First-principles data

CaLaFe2Ge4 (P1) by r²SCAN => E above hull 84 meV per atom, E_coh per atom 4.29 eV/atom, N(EF) 0.44 per eV per atom, bare Sommerfeld coefficient 8.40 mJ/(mol K²), mass density 6.09 g/cc
ZnIr₂Ca₈ (Cm, No. 8) by r²SCAN => E above hull 59 meV per atom, E_coh per atom 3.18 eV/atom, N(EF) 0.57 per eV per atom, bare Sommerfeld coefficient 14.6 mJ/(mol K²), mass density 3.89 g/cc, heat of formation with spin-orbit effects included -0.217 eV/atom
Cu2Au13 (P-1) by r²SCAN => E above hull 13 meV per atom, E_coh per atom 3.49 eV/atom, N(EF) 0.26 per eV per atom, bare Sommerfeld coefficient 9.3 mJ/(mol K²), mass density 17.68 g/cc, heat of formation with spin-orbit effects included -0.010 eV/atom
Ti₅In₂N₃ (R-3m, No. 166) by r²SCAN => E above hull 12 meV per atom, E_coh per atom 5.61 eV/atom, N(EF) 0.59 per eV per atom, bare Sommerfeld coefficient 13.9 mJ/(mol K²), mass density 6.37 g/cc
Cu₂BaSi (R-3m, No. 166) by r²SCAN => E above hull 0.0 meV per atom, E_coh per atom 3.92 eV/atom, N(EF) 0.41 per eV per atom, bare Sommerfeld coefficient 3.84 mJ/(mol K²), mass density 5.72 g/cc
GaAg₅Y₆ (Cmmm, No. 65) by r²SCAN => E above hull 9 meV per atom, E_coh per atom 3.88 eV/atom, N(EF) 0.56 per eV per atom, bare Sommerfeld coefficient 16.0 mJ/(mol K²), mass density 6.67 g/cc
Pd₃Ti₂Mg (P4/mmm, No. 123) by r²SCAN => E above hull 12 meV per atom, E_coh per atom 4.49 eV/atom, N(EF) 0.71 per eV per atom, bare Sommerfeld coefficient 10.08 mJ/(mol K²), mass density 7.82 g/cc
Al₃FeSi₂ (Pbcn, No. 60) by r²SCAN => E above hull 16 meV per atom, E_coh per atom 4.28 eV/atom, N(EF) 0.29 per eV per atom, bare Sommerfeld coefficient 4.14 mJ/(mol K²), mass density 3.76 g/cc
SnCu₂LaN (Cmcm, No. 63) by r²SCAN => E above hull 70 meV per atom, E_coh per atom 4.50 eV/atom, N(EF) 0.26 per eV per atom, bare Sommerfeld coefficient 3.05 mJ/(mol K²), mass density 7.53 g/cc, heat of formation with spin-orbit effects included -0.542 eV/atom
Ga₉Ir₂La (P6/mmm, No. 191) by r²SCAN => E above hull 100 meV per atom, E_coh per atom 4.07 eV/atom, N(EF) 0.23 per eV per atom, bare Sommerfeld coefficient 6.5 mJ/(mol K²), mass density 8.63 g/cc, heat of formation with spin-orbit effects included -0.419 eV/atom
La₄Se₃S (Cmmm, No. 65) by r²SCAN+rVV10 => E above hull 3 meV per atom, E_coh per atom 5.83 eV/atom, N(EF) 0.54 per eV per atom, bare Sommerfeld coefficient 10.24 mJ/(mol K²), mass density 6.25 g/cc
Sc₃BBi (Pm-3m, No. 221) by r²SCAN => E above hull 15 meV per atom, E_coh per atom 4.76 eV/atom, N(EF) 0.56 per eV per atom, bare Sommerfeld coefficient 6.55 mJ/(mol K²), mass density 5.77 g/cc, heat of formation with spin-orbit effects included -0.627 eV/atom
Al₆PtGd₂Si₄ (R-3m, No. 166) by r²SCAN => E above hull 0.0 meV per atom, E_coh per atom 4.72 eV/atom, N(EF) 0.23 per eV per atom, bare Sommerfeld coefficient 6.9 mJ/(mol K²), mass density 5.10 g/cc
SnGa₅Ti₄ (P4/m, No. 83) by r²SCAN => E above hull 33 meV per atom, E_coh per atom 4.07 eV/atom, N(EF) 0.38 per eV per atom, bare Sommerfeld coefficient 8.9 mJ/(mol K²), mass density 6.74 g/cc, heat of formation with spin-orbit effects included -0.453 eV/atom
Cr3IrN (Pm-3m) by r²SCAN => E above hull 94 meV per atom, E_coh per atom 4.83 eV/atom, N(EF) 0.59 per eV per atom, bare Sommerfeld coefficient 6.95 mJ/(mol K²), mass density 10.29 g/cc, heat of formation with spin-orbit effects included -0.350 eV/atom
Fe₈MnSc₃ (R3m, No. 160) by r²SCAN => E above hull 37 meV per atom, E_coh per atom 4.47 eV/atom, N(EF) 1.04 per eV per atom, bare Sommerfeld coefficient 29.4 mJ/(mol K²), mass density 6.18 g/cc